Simulation summary

Q: What does r2SCAN+rVV10 give for TaN(10-11) (P-6m2)/monoclinic Y2S3(10-1)?
A: The closest atomic contact across the interface is 2.37 Å and the interface dipole (ID) is 1.19 eV.

Q: What does r2SCAN meta-GGA give for hexagonal Sc-Ni-Au-Zn compound Sc3NiAu2Zn3 (space group P-62m, no. 189)?
A: The 11 component of the elastic stiffness tensor in Voigt notation is 149 GPa, the 12 component of the elastic stiffness tensor in Voigt notation is 84.6 GPa, the 13 component of the elastic stiffness tensor in Voigt notation is 102 GPa, the 33 component of the elastic stiffness tensor in Voigt notation is 117 GPa and the 44 component of the elastic stiffness tensor in Voigt notation is 50.9 GPa.

Q: What does r2SCAN+rVV10 give for monoclinic CuGaF6 (copper gallium fluoride) (space group C2/m, no. 12)?
A: The energy above the convex hull is 76 meV/atom, the E_coh is 3.81 eV/atom and the ρ_calc is 4.56 g/cc.

Q: What does r2SCANh give for orthorhombic CuCd2AuS4 (copper cadmium gold sulfide) (space group Cmmm, no. 65)?
A: The calculated E_g^dir is 0.98 eV, the ρ_calc is 6.60 g/cc and the energy above the lowest-energy combination of other phases is 105 meV/atom.